Computed values

r2SCAN meta-GGA predicts that Ba3Sr2In4 in P-3m1 has a Fermi-level DOS projected onto Ba 5d orbitals (per eV per Ba atom) of 0.69, a Fermi-level DOS projected onto Sr 4d orbitals (per eV per Sr atom) of 0.36, a Fermi-level DOS projected onto In 5s orbitals (per eV per In atom) of 0.036 and a Fermi-level DOS projected onto In 5p orbitals (per eV per In atom) of 0.81.
r2SCAN+rVV10 and r2SCAN gives W2MoSe6 in P-6m2 a peak center of the strongest Raman line of 253 cm^-1, a % of total integrated Raman intensity in the dominant peak of 55, a Raman efficiency dS/dΩ of the most intense line of 1800 ×10⁻⁹ per cm per sr, a total Raman scattering efficiency of 3200 ×10⁻⁹ per cm per sr and a mean optical dielectric constant of 11.50.
In experiments on HfO2 (phase not stated), the thermal conductivity is 1.1 W/(m K) (298 K). r2SCAN meta-GGA gives HfO2 in Pnma a lowest zone-centre optic mode frequency (negative when imaginary) of 51.07 cm^-1, an isotropic average of the lattice thermal conductivity tensor at 300 K of 13.85 W/m·K and a mean κ_lat of the monoisotopic crystal at T = 300 K of 13.90 W/m·K.
r2SCAN+U predicts that V6Ti4KCsO24 in R-3 has a formation energy per atom of -2.7 eV/atom.
SCAN gives MgAu5 in P-62m a calculated band-gap energy of 0.0 eV.
r2SCAN meta-GGA predicts that Rb5CuO5C in Pmm2 has a shortest C–O distance of 1.30 angstrom, a shortest Cu–O distance of 1.79 angstrom and a shortest Rb–O distance of 2.74 angstrom.
r2SCAN+U predicts that IrNiO4 in I41md (remark: metallic, and in good metals electrons carry most of the heat) has a B/G ratio of 2.25, a P-wave velocity VP of 6.10 km s⁻¹, a shear wave velocity of 3.22 km s⁻¹, an average speed of sound of 3.60 km s⁻¹, a θ_Debye of 496 K and a κph,min of 1.5 W/m·K.
r2SCAN meta-GGA gives the (111) surface plane of B2 NiSi (terminated by half a layer of Ni over Si) a change in distance of the outermost Ni atoms from the slab midplane on relaxation of -0.66 angstrom.
r2SCAN meta-GGA predicts that Mg2Ge2SbP3 in C2 has a shear modulus G of 30 GPa and an E of 78 GPa.
r2SCAN meta-GGA gives Ti5MoRu4 in P4/mmm a formation energy per atom of -0.7 eV/atom.
HSE06+SOC predicts that n-type conduction in Bi2Ca2O2Se3 in C2/m has a thermopower S with 1e+18 carriers/cm³ at 600 K of -651 uV/K, a thermopower S with 1e+19 carriers/cm³ at 600 K of -454 uV/K, a thermopower S with 1e+20 carriers/cm³ at 600 K of -264 uV/K and a thermopower S with 1e+21 carriers/cm³ at 600 K of -102 uV/K.
r2SCAN meta-GGA gives Zn3BeTe4 in P-43m a longitudinal sound velocity vl (polycrystalline) of 4.064 km s⁻¹, a S-wave velocity of the polycrystalline material of 2.292 km s⁻¹ and an elastic-constant Debye temperature TD of 253.8 K.
r2SCAN meta-GGA gives the 197Au Mössbauer resonance in In7Au in Fm-3m a quadrupole splitting (QS) at the Au site of 0.00 mm/s.
r2SCAN meta-GGA gives Rh5RuHf6 in Cmmm a n(Hf 5d) per atom summed over filled states of 2.8, an EF-referenced center of mass of the occupied Hf 5d partial DOS of -3.32 eV, a n(Ru 4d) per atom summed over filled states of 7.4, an EF-referenced center of mass of the occupied Ru 4d partial DOS of -3.02 eV, a n(Rh 4d) per atom summed over filled states of 8.3 and an EF-referenced center of mass of the occupied Rh 4d partial DOS of -3.47 eV.
r2SCAN+rVV10 gives I-42m Cu2CdSnTe4(101) on Fm-3m ZrO2(111) a work of separation of 0.577 J/m2, a minimum distance across the interface d_min of 2.08 angstrom and an interfacial dipole shift of 0.915 eV.
r2SCAN+rVV10 predicts that LaAgKCl5 in C2/c has a distance to the convex hull of 115 meV atom⁻¹, an atomization energy per atom of 3.94 eV/atom and a volumetric mass density of 3.14 g/cm3.
r2SCAN meta-GGA predicts that CrCo2Pd9 in P4/mmm has a shear modulus G of 56.2 GPa, an E of 152 GPa, a Poisson's coefficient ν of 0.35, a volumetric mass density of 10.8 g/cm3, a bulk modulus (K) of 173 GPa and a universal elastic anisotropy index of 1.5.
HSE06 hybrid DFT gives VCaO2H in P4/mmm (remark: not the ground state; doubtful) a lowest zone-centre optic mode frequency (negative when imaginary) of 163.3 cm^-1.
r2SCAN meta-GGA predicts that InRhNiTi in I-4m2 has a Fermi-level DOS projected onto Ti 3d orbitals (per eV per Ti atom) of 0.46, a Fermi-level DOS projected onto Ni 3d orbitals (per eV per Ni atom) of 0.35, a Fermi-level DOS projected onto Rh 4d orbitals (per eV per Rh atom) of 0.23, a Fermi-level DOS projected onto In 5s orbitals (per eV per In atom) of 0.004 and a Fermi-level DOS projected onto In 5p orbitals (per eV per In atom) of 0.21.
r2SCAN meta-GGA predicts that Nb2Sr2O5N in P4/mmm has a shortest Nb–N distance of 1.98 angstrom, a shortest Nb–O distance of 2.02 angstrom, a shortest Sr–O distance of 2.82 angstrom and a shortest Sr–N distance of 2.85 angstrom.
r2SCAN+SOC predicts that electrons in Ba2YAuO6 in Fm-3m has a thermopower S with 1e+18 carriers/cm³ at 600 K of -723 uV/K, a thermopower S with 1e+19 carriers/cm³ at 600 K of -525 uV/K, a thermopower S with 1e+20 carriers/cm³ at 600 K of -328 uV/K and a thermopower S with 1e+21 carriers/cm³ at 600 K of -144 uV/K.
r2SCAN meta-GGA predicts that Cu3Pt4Ni2 in C2/m has an electric field gradient Vzz at Ni of 3.94 ×10²¹ V/m², a Ni quadrupolar asymmetry parameter ηQ of 0.31, a Ni NQCC (absolute value) of 15.4 MHz and a highest-frequency Ni NQR line of 7.83 MHz.
DFT (PBEsol) predicts that CuLaTe in P-6m2 (keeping the LaPdTe lattice) has a lowest zone-centre optic mode frequency (negative when imaginary) of -37.78 cm^-1.
r2SCAN meta-GGA gives Sc5Mg2Pt2Ag in P4/mbm a calculated Eg (with SOC) of 0.00 eV.